Zn2SnF6 in P-31m, #162, free holes / HSE06 + SOC / Seebeck coefficient (1e+18 cm⁻³ doping, 900 K): 723 μV K⁻¹ / Seebeck coefficient (1e+19 cm⁻³ doping, 900 K): 525 μV K⁻¹ / Seebeck coefficient (1e+20 cm⁻³ doping, 900 K): 330 μV K⁻¹ / Seebeck coefficient (1e+21 cm⁻³ doping, 900 K): 154 μV K⁻¹